[DFT-HSE06] Fr2Tl2I3Br (Pm), +2% uniaxial strain along [001]: calculated energy band gap = 3.78 eV
[HSE12s] Zr2TaRu6Sn3 (Cmmm): calculated energy band gap = 0.00 eV
[DFT-HSE06] Ba2PaWO6 (Fm-3m): calculated energy band gap = 1.49 eV
[DFT-HSE06] CsK4H5 (C2/m), -1% isotropic strain within the (001) plane: calculated energy band gap = 3.89 eV
[HISS] C14H10N4S4 (P-1), at 1 GPa: calculated energy band gap = 0.00 eV
[r²SCANh] monoclinic GaTe (C2/m), on the r2SCAN+rVV10 structure: calculated energy band gap = 1.78 eV; vs expt.: band gap = 1.66 eV (layered, 300 K)
[DFT-HSE06] CsLiAs (C2/m): calculated energy band gap = 1.26 eV
[HISS] MgGeP2 (I-42d), +1.6% uniaxial strain along [001]: calculated energy band gap = 2.50 eV; vs expt.: unstrained MgGeP2 (sphalerite, F-43m): band gap = 2.0 eV
[BEEF-vdW] CoFI (P21/m): calculated energy band gap = 0.38 eV
[DFT-HSE06] HeSiO2 (R-3c): calculated energy band gap = 8.81 eV
[DFT-HSE06] CdZn2S2Se (I-4m2): calculated energy band gap = 2.43 eV
[DFT-HSE06] LiPuSbS4 (Imma): calculated energy band gap = 0.84 eV